DFT results

Crystal	Space group	Functional	Result
GeSi$_{3}$O$_{8}$	P3, No. 143	rigid-ion Morse (force field)	unit cell volume 211.4 Å³; number of formula units Z 1
hafnium gallium carbide Hf$_{3}$GaC$_{2}$	P6$_{3}$/mmc, No. 194	DFT (r2SCAN)	volume of the unit cell (12 atoms) 179.2 Å³